Computed values

Ba2FePtN (P4/mmm), at 4 GPa by HSE -> net spin moment 0.00 μ_B/atom
YScTeS (R3m) by r²SCAN -> EFG asymmetry parameter η at the Te site 0.00, electric field gradient V_zz at S -1.72 ×10²¹ V/m², EFG asymmetry parameter η at the S site 0.00, abs(C_Q) for S 2.89 MHz, highest ν_NQR(S) 1.44 MHz
Y4PdIn (F-43m) by r²SCAN -> electric field gradient V_zz at Pd 14.6 ×10²¹ V/m², EFG asymmetry parameter η at the Pd site 0.00, abs(C_Q) for Pd 234 MHz, highest ν_NQR(Pd) 70.1 MHz, electric field gradient V_zz at In 11.9 ×10²¹ V/m², EFG asymmetry parameter η at the In site 0.00
SrCuTeO6 (P312) by r²SCAN -> energy above the hull (EAH) 69 meV per atom, E_coh per atom 4.19 eV atom⁻¹, calculated density 5.10 g/cm^3, E_form (SOC) -1.407 eV atom⁻¹
VFe14Ir (Cmmm) by r²SCAN -> μ_V -1.94 Bohr magnetons, μ_Ir 0.67 Bohr magnetons
Sc5Mg2Rh2Pt (P4/mbm) by r²SCAN -> spectral width of the indefinite-permittivity range 0.00 eV, average interband ε₂ between 800 and 2500 nm 39
Ba4Bi3MnO12 (Im-3m) by r²SCAN -> size of the spin moment per manganese atom with spin-orbit interaction included 3.01 Bohr magnetons
Sc12ZrIn3 (P4/mmm) by r²SCAN -> net spin moment 0.31 μ_B/atom
NaReCl6 (C2/m) by r²SCAN+rVV10 -> m_e* at 3° from c 4.6 m0, effective mass of electrons along the crystallographic b axis 7.8 m0, effective electron mass at 3° to the a* axis 20 m0
MgRu4Sn3 (I4/mmm) by r²SCAN -> abs(C_Q) for Ru 19.6 MHz, highest ν_NQR(Ru) 5.50 MHz
NiSc4N3 (P63/mmc) by r²SCAN -> calculated density 4.57 g/cm^3, energy relative to competing phases 128 meV per atom, E_coh per atom 6.00 eV atom⁻¹, density of states at the Fermi level 0.16 per eV per atom
Bi15Sc16WO48 (R3) by r²SCAN -> formation energy -2.53 eV atom⁻¹
C13H17BrO5S (P21) by r²SCAN+rVV10 -> m_e* (DOS) 6.4 m0, electron effective density of states (Nc) at 300 K 4e+20 per cm³, ΔE to next CB 0.25 eV, hole effective mass 11 m0, hole density-of-states effective mass 7.8 m0, effective valence band density of states (300 K) 5.5e+20 per cm³
FrGeAt3 (R3m) by r²SCAN+rVV10 -> average volume per atom 45.6 A^3/atom
Ba3Zn2In3 (C2/m) by r²SCAN -> number of 5p electrons per barium atom in filled states 6.0, band center ε_5p − E_F of occupied Ba states -14.14 eV, number of 3d electrons per zinc atom in filled states 10, band center ε_3d − E_F of occupied Zn states -7.51 eV, number of 5s electrons per indium atom in filled states 1.7, band center ε_5s − E_F of occupied In states -5.06 eV
Mg2RhCu2 (R-3m) by r²SCAN -> electric field gradient V_zz at Cu -2.44 ×10²¹ V/m², EFG asymmetry parameter η at the Cu site 0.00, abs(C_Q) for Cu 13.0 MHz, highest ν_NQR(Cu) 6.50 MHz
Ti4GeSi3 (P21/m), isolated Ga impurity by r²SCAN (remark: it replaces Si) -> dissolution energy at saturation 0.17 eV, ΔV 2.8 Å³ per solute atom
PbCdSnSe3 (P3m1) by r²SCAN -> formation energy -0.57 eV atom⁻¹
La2Sn5 contact to gallium arsenide (001) by r²SCAN with HSE06 band edges (remark: this method failed its lab check) -> n-type Schottky barrier height 0.40 eV, p-type Schottky barrier height 0.83 eV
LaMg6Al2 (P4/mmm) by r²SCAN (remark: doubtful) -> electronic DOS in a window of about ±0.2 eV centered on the Fermi energy 0.340 states/eV per atom
L21 MgNi2Sn by r²SCAN -> average partial charge on magnesium by Bader partitioning 1.60 e, average partial charge on nickel by Bader partitioning -0.73 e, average partial charge on tin by Bader partitioning -0.14 e
K2TeBr2Cl4 (I4/m) by r²SCAN+rVV10 -> nearest-neighbour bond length d(Te–Cl) 2.55 angstrom, nearest-neighbour bond length d(Te–Br) 2.72 angstrom, nearest-neighbour bond length d(K–Cl) 3.27 angstrom
Zr2TiS3H3Br3 (Cm) by DFT-LDA -> average volume per atom 16.1 A^3/atom
RhPd2Zn3 (P4/mmm) by r²SCAN -> electric field gradient V_zz at Rh 1.75 ×10²¹ V/m², EFG asymmetry parameter η at the Rh site 0.00, electric field gradient V_zz at Pd -2.12 ×10²¹ V/m², EFG asymmetry parameter η at the Pd site 0.00, abs(C_Q) for Pd 33.8 MHz, highest ν_NQR(Pd) 10.1 MHz